{"compound": "Cu5Sn", "space_group": "F-43m", "method": "r²SCAN, harmonic, at constant volume", "molar heat capacity at constant volume at 298 K (harmonic, r²SCAN) [J/(mol K)]": 142.8}
{"compound": "Ti3Mn2FeN", "space_group": "F-43m", "system": "double counting: fixed, bands: pbesol, kelvin: 600", "method": "PBEsol+DMFT at 600 K with a fixed double counting", "relative DMFT spectral weight of the magnetic ions at the poorer gap edge (taken as 0 for no gap or a gap set by a wide band) [%]": 0.00, "electronic heat capacity coefficient by DMFT [mJ/(mol K²)]": 34.3}
{"compound": "Ti3Mn2Ga3", "space_group": "P-62m", "method": "r²SCAN", "energy above the convex hull [meV per atom]": 109, "cohesive energy [eV per atom]": 3.94, "density of states at the Fermi level [per eV per atom]": 0.40, "unrenormalised electronic heat capacity coefficient [mJ/(mol K²)]": 7.52, "mass density [g/cm³]": 6.23}
{"compound": "LaNi", "space_group": "C2/m", "method": "PBEsol+DMFT", "Sommerfeld parameter γ [mJ/(mol K²)]": 6.492, "experiment": "LaNi (Cmcm): Sommerfeld coefficient = 5 mJ/(mol K²)"}
{"compound": "CaYIr4", "space_group": "F-43m", "method": "r²SCAN", "energy above the convex hull [meV per atom]": 0.0, "cohesive energy [eV per atom]": 6.50, "density of states at the Fermi level [per eV per atom]": 0.89, "unrenormalised electronic heat capacity coefficient [mJ/(mol K²)]": 12.60, "mass density [g/cm³]": 13.96, "SOC-corrected formation energy [eV per atom]": -0.720}
{"compound": "LaFeGe3", "space_group": "I4mm", "method": "PBEsol+DMFT", "Sommerfeld parameter γ [mJ/(mol K²)]": 6.750}
{"compound": "CsKNa2Li12Si4O16", "space_group": "I4/m", "method": "r²SCAN", "isochoric heat capacity CV at T = 50 K [J/(mol K)]": 86, "isochoric heat capacity CV at T = 100 K [J/(mol K)]": 241, "isochoric heat capacity CV at T = 200 K [J/(mol K)]": 486, "isochoric heat capacity CV at T = 298 K [J/(mol K)]": 634, "isochoric heat capacity CV at T = 600 K [J/(mol K)]": 806, "isochoric heat capacity CV at T = 1000 K [J/(mol K)]": 864}
{"compound": "YNb2Ir2", "space_group": "I4/mmm", "method": "r²SCAN", "energy above the convex hull [meV per atom]": 69, "cohesive energy [eV per atom]": 6.89, "density of states at the Fermi level [per eV per atom]": 0.64, "unrenormalised electronic heat capacity coefficient [mJ/(mol K²)]": 7.60, "mass density [g/cm³]": 10.7, "SOC-corrected formation energy [eV per atom]": -0.652}
{"compound": "Fe6CoGe", "space_group": "R-3m", "method": "r²SCAN, harmonic, at constant volume", "molar heat capacity at constant volume at 298 K (harmonic, r²SCAN) [J/(mol K)]": 181.6}
{"compound": "Cr5Ir6Al", "space_group": "Immm", "method": "r²SCAN", "energy above the convex hull [meV per atom]": 25, "cohesive energy [eV per atom]": 5.67, "density of states at the Fermi level [per eV per atom]": 0.70, "unrenormalised electronic heat capacity coefficient [mJ/(mol K²)]": 19.9, "mass density [g/cm³]": 14.62, "SOC-corrected formation energy [eV per atom]": -0.351}
{"compound": "AgInTiTe3", "space_group": "P2_1/m", "method": "r²SCAN+rVV10", "energy above the convex hull [meV per atom]": 88, "cohesive energy [eV per atom]": 3.51, "density of states at the Fermi level [per eV per atom]": 0.10, "unrenormalised electronic heat capacity coefficient [mJ/(mol K²)]": 1.38, "mass density [g/cm³]": 6.66, "SOC-corrected formation energy [eV per atom]": -0.467}
{"compound": "C4H5EuN2O7S", "space_group": "P2_1/c", "method": "r²SCAN+rVV10", "energy above the convex hull [meV per atom]": 100, "cohesive energy [eV per atom]": 4.99, "density of states at the Fermi level [per eV per atom]": 0.15, "unrenormalised electronic heat capacity coefficient [mJ/(mol K²)]": 7.0, "mass density [g/cm³]": 2.99}
{"compound": "ScMgIrZn", "space_group": "F-43m", "method": "r²SCAN", "energy above the convex hull [meV per atom]": 82, "cohesive energy [eV per atom]": 4.14, "density of states at the Fermi level [per eV per atom]": 0.52, "unrenormalised electronic heat capacity coefficient [mJ/(mol K²)]": 4.96, "mass density [g/cm³]": 8.25, "SOC-corrected formation energy [eV per atom]": -0.542}
{"compound": "Ni3Sn4 with Ag on 2 of 9 Ni sites and Sb on 2 of 12 Sn sites", "method": "r²SCAN", "volume change on formation from the elements [%]": -10.4, "enthalpy of formation [eV/atom]": -0.153, "formation energy relative to competing phases [eV/atom]": 0.042}
{"compound": "NiAsS (nickel arsenic sulfide)", "space_group": "Pca2_1", "system": "(100) slab, film 8.4 angstroms in thickness", "method": "PBEsol+DMFT", "Sommerfeld parameter γ [mJ/(mol K²)]": 5.466}
{"compound": "Ba6RhIn", "space_group": "C2/m", "method": "r²SCAN+rVV10", "energy above the convex hull [meV per atom]": 85, "cohesive energy [eV per atom]": 2.92, "density of states at the Fermi level [per eV per atom]": 0.73, "unrenormalised electronic heat capacity coefficient [mJ/(mol K²)]": 13.84, "mass density [g/cm³]": 4.20}